Simulation summary

r²SCAN run on orthorhombic La4C5 in Pbam, #55 finished: mean interband ε″ (800–2500 nm) = 18
r²SCAN run on Sc4GeAs2S in P2/m finished: mean interband ε″ (800–2500 nm) = 17
r²SCAN run on trigonal Hf10Ga6N in P-31m, #162 finished: mean interband ε″ (800–2500 nm) = 30
r²SCAN run on orthorhombic Ti6MnFe5 in Cmmm, #65 finished: mean interband ε″ (800–2500 nm) = 13
r²SCAN run on orthorhombic Mg2Ge in Pnma, #62 finished: mean interband ε″ (800–2500 nm) = 6.4
r2SCAN+rVV10 run on CaLa4Sb5 in Immm finished: mean interband ε″ (800–2500 nm) = 11
r²SCAN run on orthorhombic Hf2Ir5Pt in Pbam, #55 finished: mean interband ε″ (800–2500 nm) = 36
r²SCAN run on tetragonal Th3AlC3 in P4/mmm, #123 finished: mean interband ε″ (800–2500 nm) = 22
r²SCAN run on orthorhombic Ta6NiRu5 in Immm, #71 finished: mean interband ε″ (800–2500 nm) = 41
r²SCAN run on tetragonal Ti4Ru5Ga in P4/mmm, #123 finished: mean interband ε″ (800–2500 nm) = 14
r²SCAN run on ZrTa2C2 in Immm finished: mean interband ε″ (800–2500 nm) = 22
r²SCAN run on orthorhombic Sc5Pt4Ge6 in Immm, #71 finished: mean interband ε″ (800–2500 nm) = 22
r²SCAN run on tetragonal Sc2CoAu in P4/mmm, #123 finished: mean interband ε″ (800–2500 nm) = 17
r2SCAN+rVV10 run on orthorhombic CaLa4As5 in Immm, #71 finished: mean interband ε″ (800–2500 nm) = 7.8
r²SCAN run on tetragonal ZrRhAg2 in I4/mmm, #139 finished: mean interband ε″ (800–2500 nm) = 12
r²SCAN run on monoclinic NiPd3Ge4 in Pm, #6 finished: mean interband ε″ (800–2500 nm) = 30
r²SCAN run on rhombohedral NbNi4Al3 in R-3m, #166 finished: mean interband ε″ (800–2500 nm) = 31
r²SCAN run on hexagonal MnRhSi in P-62m, #189 finished: mean interband ε″ (800–2500 nm) = 25
r²SCAN run on Sc3PtGe3 in C2/m finished: mean interband ε″ (800–2500 nm) = 31
r²SCAN run on rhombohedral Y3Ni2Al7 in R-3m, #166 finished: mean interband ε″ (800–2500 nm) = 25
r²SCAN run on tetragonal Ta5Ni4As4 in I4/m, #87 finished: mean interband ε″ (800–2500 nm) = 40
r²SCAN run on tetragonal TiV4Mn5 in P4/mmm, #123 finished: mean interband ε″ (800–2500 nm) = 36
r²SCAN run on Ra4Au in Pm-3m finished: mean interband ε″ (800–2500 nm) = 28
r²SCAN run on tetragonal MnFeGa in I4mm, #107 finished: mean interband ε″ (800–2500 nm) = 20
r²SCAN run on monoclinic ZrNiZn11 in C2/m, #12 finished: mean interband ε″ (800–2500 nm) = 43
r²SCAN run on Ta3Mo2Mn in Cmmm finished: mean interband ε″ (800–2500 nm) = 33
r²SCAN run on tetragonal SrNiGe3 in I4mm, #107 finished: mean interband ε″ (800–2500 nm) = 31
r²SCAN run on tetragonal BaCo2AsP in I4mm, #107 finished: mean interband ε″ (800–2500 nm) = 17
r²SCAN run on monoclinic NiSnP in P21/c, #14 finished: mean interband ε″ (800–2500 nm) = 29
r²SCAN run on Cs2Mg5Sn3 in I4/mmm finished: mean interband ε″ (800–2500 nm) = 6.2
r²SCAN run on orthorhombic Sc4In3Si in Pmm2, #25 finished: mean interband ε″ (800–2500 nm) = 23
r2SCAN+rVV10 run on AuGeSb2 in I-42d finished: mean interband ε″ (800–2500 nm) = 17